Computed values

r2SCAN+rVV10 gives C3HAg2N3O3 [C2/c] a computed least direct gap of 2.76 eV.
DFT-r2SCAN predicts that NiNaPS4 [I4/mcm] has a computed least direct gap of 1.16 eV.
DFT-HSE06 predicts that Rb2KCoH6 [Fm-3m] has a computed least direct gap of 4.41 eV and a computed band gap with spin-orbit coupling of 4.34 eV.
DFT-HSE06 predicts that V2CoAg2Se6 [C2/m] has a computed least direct gap of 1.16 eV.